Calculated properties

compound & space group & method & rms displacement of Ca along one axis at 0 K [pm] & rms displacement of Ca along one axis at 300 K [pm] & rms displacement of Zn along one axis at 0 K [pm] & rms displacement of Zn along one axis at 300 K [pm] & rms displacement of As along one axis at 0 K [pm] & rms displacement of As along one axis at 300 K [pm] \\
\hline
SrCaZnAs2 & Cmc21 & r2SCAN meta-GGA & 5.0 & 9.6 & 4.8 & 10.5 & 4.2 & 9.1 \\
CaZn$_2$As$_2$ & P$\bar{3}$m1 & r2SCAN meta-GGA & 5.3 & 9.9 & 4.8 & 10.6 & 4.1 & 8.8 \\